DFT results

[r2SCAN+U] Mg4Ni2SiO8 [I4/mmm]: density = 4.32 g/cm³, energy above competing phases = 40 meV/atom